DFT results

Sn2Ge [Cc] by DFT-r2SCAN → unit cell volume (24 atoms) 740.6 Å³, volume per atom 30.86 Å³
PtMg [P213] by PET-OMAD-S (machine-learned potential) → unit cell volume 127.0 Å³, number of formula units Z 4
DyNbO4 [No. 15] by DFT-r2SCAN → unit cell volume (24 atoms) 294.2 Å³
CoNi3Ga4Ge4 [No. 121] by DFT-HSE06 → unit cell volume 344.3 Å³, number of formula units Z 2, volume per atom 14.35 Å³